First-principles data

KYNiCl6 (P312) by r²SCAN (remark: another spin order may be lower) -> magnetic moment 2.00 μB per formula unit
Pt$_3$Y$_4$Ca (No. 140) by r²SCAN -> magnetic moment 0.00 μB per formula unit
NbAu$_2$BaS$_4$ (No. 23) by r²SCAN -> magnetic moment 0.00 μB per formula unit
HfO (No. 221) by r²SCAN -> magnetic moment 0.00 μB per formula unit
TeO3 (R-3c) by r2SCAN+rVV10 -> magnetic moment 0.00 μB per formula unit
YSBr (No. 59) by r2SCAN+rVV10 -> magnetic moment 0.00 μB per formula unit
CuI$_3$ (No. 166) by r2SCAN+D4 -> magnetic moment 0.00 μB per formula unit
Co$_7$Cu$_5$ (No. 156) by GGA-PBEsol (remark: another spin order may be lower) -> magnetic moment 11.34 μB per formula unit
Zn14InGa3O20 (P2/m) by r²SCAN -> magnetic moment 0.00 μB per formula unit
Pt$_2$Se$_3$ (No. 166) by optB86b-vdW -> magnetic moment 0.00 μB per formula unit
Zn$_2$IrCe (No. 63) by r²SCAN -> magnetic moment 0.00 μB per formula unit
Cr$_3$TiO$_6$ (No. 146) by LDA+U (remark: doubtful; another spin order may be lower) -> magnetic moment 1.99 μB per formula unit
YCeBa$_2$O$_5$ (No. 36) by r2SCAN+U -> magnetic moment 0.00 μB per formula unit
ScDy$_2$Si$_2$ (No. 127) by r²SCAN (remark: 4f moments left out) -> magnetic moment 0.58 μB per formula unit
Be$_2$Cu (No. 70) by r²SCAN -> magnetic moment 0.00 μB per formula unit
GaPdRhNi (No. 216) by PBEsol+SOC -> magnetic moment 0.77 μB per formula unit